PBEsol run on tetragonal YGeS (P4/nmm, no. 129) finished: unit cell volume = 121.1 Å³, number of atoms in the cell = 6
HSE06 run on CsRb2KI4 (Cmmm) finished: unit cell volume (16 atoms) = 831.8 Å³
r2SCAN+rVV10 run on tetragonal AlCd₂AgSe₄ (I4̄2m, no. 121) finished: volume of the conventional unit cell = 420.6 Å³, number of formula units Z = 2, volume per atom = 26.29 Å³
PBEsol run on trigonal AlIn₃P₃As (P3m1, no. 156) finished: volume of the conventional unit cell (8 atoms) = 197.9 Å³
MACE-MPA-0 (machine-learned potential) run on CoCu3 (C2/m) finished: unit cell volume = 93.49 Å³, number of formula units Z = 2
HSE06+D3 run on tetragonal NOClF₄ (I4cm, no. 108) finished: unit-cell volume (28 atoms) = 400.0 Å³
HSE06 run on tetragonal MgPb₅Te₃Se₃ (P4/mmm, no. 123) finished: cell volume (12 atoms) = 371.9 Å³
MACE-MPA-0 (machine-learned potential) run on tetragonal Ag₂K₃Rb₃O₂ (P4̄m2, no. 115) finished: cell volume V = 329.0 Å³, number of formula units Z = 1, volume per atom = 32.90 Å³
PBEsol run on CrTa4VB6 (P2/m) finished: unit cell volume (12 atoms) = 131.6 Å³
r2SCAN+D4 run on monoclinic Ga₂Te₃Se₂ (C2/m, no. 12) finished: unit cell volume = 412.7 Å³, number of formula units Z = 2
r2SCAN run on hexagonal Al₃Ni₂La (P6/mmm, no. 191) finished: volume of the conventional unit cell = 100.7 Å³, number of atoms in the cell = 6
PET-MAD-S 1.6 (machine-learned potential) run on monoclinic V₂NbTaO₁₀ (Pm, no. 6) finished: conventional cell volume (14 atoms) = 182.6 Å³
r2SCAN run on trigonal AlGaAsSb (P3m1, no. 156) finished: volume of the unit cell = 103.3 Å³, number of formula units Z = 1
r2SCAN run on tetragonal Zn₂AuAg (P4/mmm, no. 123) finished: unit cell volume = 62.20 Å³, number of atoms in the cell = 4, volume per atom = 15.55 Å³
vdW-DF-cx run on rhombohedral In₃Sr (R3̄m, no. 166) (remark: doubtful: it relaxed to a cell whose proportions differ from the given one's by over 8%) finished: volume of the conventional unit cell (hexagonal axes, 12 atoms) = 358.6 Å³
r2SCAN run on SnSc₂C MAX phase finished: unit-cell volume = 146.4 Å³, number of atoms in the cell = 8